Calculated properties

Task: estimate the r2SCAN shifted to the HSE06 gap result for CsNa₂Hg₂F₇ (I4/mmm).
Answer: photon energy at which the direct absorption coefficient reaches 1 μm⁻¹ 4.71 eV, calculated optical absorption onset relative to Eg 1.93 eV, photon energy at which the direct absorption coefficient reaches 10 μm⁻¹ 5.13 eV, coefficient of direct absorption for 589 nm light 0.00 per μm and ideal solar conversion efficiency of a 0.5 micron thick PV cell without phonon-assisted absorption 0.0 %

Q: What does hybrid DFT (HSE06) give for jeppeite (K₂Ti₆O₁₃)?
A: The calculated bandgap energy is 4.50 eV.
Experimentally, K2Ti6O13 (C2/m) has a band gap of 3.5 eV (powder).